Computed values

GaH2Br5 (P1) by r²SCAN+rVV10 → splitting of the top two valence bands 0.11 eV
Ti3GeC2 (P63/mmc) by r2SCAN meta-GGA → elastic stiffness coefficient c33 351 GPa, elastic stiffness coefficient c44 139 GPa, elastic stiffness coefficient c66 140 GPa
PtCsFrH2 (P4/nmm), (4,4) superlattice by DD-r²SCANH → theoretical Eg 2.7 eV
Ga2GeO5 (Pnnm) by r2SCAN meta-GGA → lattice vibrational free energy at 50 K 75 meV/atom, lattice vibrational free energy at 100 K 74 meV/atom, lattice vibrational free energy at 200 K 66 meV/atom, lattice vibrational free energy at 298 K 51 meV/atom, lattice vibrational free energy at 600 K -28 meV/atom, lattice vibrational free energy at 1000 K -187 meV/atom
CaPd2F6 (C2/c), electrons by r²SCAN with spin–orbit coupling (remark: The undoped crystal's own electrons and holes change the coefficient by 10 μV/K or more up to 10¹⁸ per cm³ at 600 K and up to 10¹⁹ at 900 K, and the second set's often at heavier doping and lower temperature too. Those values, of which some even have their sign reversed, hang on the gap, and on giving electrons and holes the same relaxation time. r2SCAN usually makes a gap too narrow. HSE06 gives these bands a gap of 2.71 eV) → Seebeck coefficient at 600 K and a carrier concentration of 1e+18 cm⁻³ -766 μV/K, Seebeck coefficient at 600 K and a carrier concentration of 1e+19 cm⁻³ -581 μV/K, Seebeck coefficient at 600 K and a carrier concentration of 1e+20 cm⁻³ -383 μV/K, Seebeck coefficient at 600 K and a carrier concentration of 1e+21 cm⁻³ -189 μV/K
Au2Pb (Fd-3m), -0.5% biaxial strain in the (001) plane by DFT-LDA → strain energy 0.500 meV/atom, mean in-plane stress (negative in compression) -0.762 GPa
Au2CuMg3 (Cmmm) by r2SCAN meta-GGA → color coordinate L* 94, CIELAB a* -1, CIELAB b* (+ yellow, − blue) 1, CIELAB chroma 1
CsFeS2O8 (P-3) by r²SCAN+U → energy separation to the next valence band of the same spin 0.00 eV
In2Ir (Fm-3m) by the RPA on formation and cohesion (on r²SCAN's orbitals) (remark: from fcc In) → compound formation energy from RPA total energies -0.215 eV per atom
CoFeY (Imma) by r2SCAN meta-GGA → hyperbolic bandwidth 0.00 eV, interband ε2 averaged over 800–2500 nm 37
NbTiC (P3m1) by r2SCAN meta-GGA → V/N 14 Å^3/atom
Zn2Ag5Ba5 (C2/m) by r2SCAN meta-GGA → zinc electric field gradient (Vzz) 4.56 ×10²¹ V/m², EFG asymmetry parameter η at the Zn site 0.28, Zn quadrupolar coupling constant CQ (absolute value) 13.5 MHz, highest Zn NQR frequency 3.98 MHz
h-BN, B_N–Be_B center by r2SCAN meta-GGA (remark: B_N–Be_B(+1) may not be converged) → (+1/0) defect level above the top of the valence band 1.27 eV
Fe2Mn3Ge3 (P63/mcm) by r2SCAN meta-GGA → density of states at the Fermi level 0.44 per eV per atom
Mo6ZrRb8O24(010) (C2/m), 2 O termination above Rb2O2 by r2SCAN meta-GGA → γ_surf 0.3 J/m2
Fm-3m NdTe(100) on top of R-3 In6WO12(11-20) by r²SCAN+rVV10 (remark: this method failed a lab check: work of separation) → interfacial work of separation 1.91 J/m2
Li6Zn3B4O12 (P-1) by r2SCAN meta-GGA → bulk/shear modulus ratio 2.19, longitudinal sound velocity vL 6.55 km/s, transverse sound velocity 3.49 km/s, Debye velocity 3.90 km/s, θD 540 K, minimum lattice thermal conductivity κ_min 1.6 W/mK
β-Si3N4, V_N–V_Si center by PBE0 (remark: v_Si can rearrange into a lower defect) → association energy for V_N^•• + V_Si^× -> (V_N–V_Si)^•• (> 0 is attractive) 3.88 eV, association energy for V_N^• + V_Si^× -> (V_N–V_Si)^• (> 0 is attractive) 3.55 eV, association energy for V_N^• + V_Si′ -> (V_N–V_Si)^× (> 0 is attractive) 3.78 eV, association energy for V_N^• + V_Si′′ -> (V_N–V_Si)′ (> 0 is attractive) 4.15 eV, association energy for V_N′ + V_Si′′ -> (V_N–V_Si)′′′ (> 0 is attractive) 5.20 eV
Mg2Pd (Fd-3m) by r2SCAN meta-GGA (remark: metallic, and in good metals electrons carry most of the heat) → κel at room temperature from the Wiedemann–Franz relation 44 W/mK, bulk/shear modulus ratio 2.36, longitudinal sound velocity vL 4.97 km/s, transverse sound velocity 2.59 km/s, Debye velocity 2.89 km/s, θD 328 K, minimum lattice thermal conductivity κ_min 0.82 W/mK
NiHoGe3 (Cmmm) by r2SCAN meta-GGA → mass density 8.32 g/cm^3, energy relative to competing phases -14 meV/atom, density of states at the Fermi level 0.25 per eV per atom
MoTa2HfC4 (I-4m2) by HSE12s → electronic DOS in a window of about ±0.4 eV centered on the Fermi energy 0.312 states/eV per atom
ZrIr2Pd (P4/mmm), W substituting for Zr, 1 in 8 by r²SCAN+rVV10 → electronic DOS in a window of about ±0.4 eV centered on the Fermi energy 0.628 states/eV per atom
Pd2La3Si2N3 (I4/mmm) by r2SCAN meta-GGA → R at λ = 450 nm 28 %, R at λ = 550 nm 25 %, R at λ = 633 nm 23 %, R at λ = 650 nm 23 %
Ti6Ga2C (Fm-3m), (100) surface, ending in Ti4C over Ti2Ga2 by r2SCAN meta-GGA → work function φ 4.2 eV
GaAu14Ag (Amm2) by r2SCAN meta-GGA → electron occupation of the 4p subshell per gallium atom 2.5, centre of gravity of the occupied Ga 4p states with respect to the Fermi energy -4.27 eV
ThRb2Si3O9 (P63/m) by r²SCAN with spin–orbit coupling → valence-band spin splitting Δv 0.00 meV, valence-band spin-splitting strength αv 0.00 eV Å, conduction-electron spin splitting 0.00 meV, conduction band spin splitting parameter αc 0.00 eV Å
CdAs2PbO6 (R3) by SevenNet-l3i5 (machine-learned potential) → elastic stiffness coefficient c44 1.57 GPa, polycrystalline Poisson's ratio ν (Hill average) 0.374, longitudinal sound speed in the polycrystalline material 2.523 km/s, vt (polycrystal) 1.131 km/s, θD from elastic constants 145.5 K
InCdCsP2(100) (C2/m), 20.5 Å thick by HSE06 hybrid DFT → theoretical Eg 1.3 eV
SnAuMgLi (F-43m) by HSE06 hybrid DFT → theoretical Eg 0.0 eV
BeCd3Se2Te2 (Cmm2) by HSE06 hybrid DFT → theoretical lowest direct band-gap energy E_dir 1.766 eV
amorphous Ta28.57O71.43, Sn_Ta defect, site-averaged by HSE06 hybrid DFT (remark: this method failed its lab check; a learned potential made the glass) → acceptor ionization energy (0/-1) 1.09 eV, (0/-1) defect level below the bottom of the conduction band 3.79 eV, (-1/-2) defect level above the top of the valence band 4.66 eV, (-1/-2) defect level below the bottom of the conduction band 0.22 eV, (-2/-3) defect level above the top of the valence band 3.30 eV, (-2/-3) defect level below the bottom of the conduction band 1.58 eV
Be3Al2Si6O18 (P6/mcc), at 600 K by r2SCAN meta-GGA → phonon thermal conductivity 7.7 W/mK, isotopically pure κph 7.8 W/mK, lattice thermal conductivity at a crystallite size of 100 nm 5.1 W/mK, lattice thermal diffusivity 2.6 mm²/s, volumetric specific heat at constant volume 2.98 MJ/(m³ K), heat-capacity-weighted relative anharmonic linewidth (% of phonon frequency) 2.5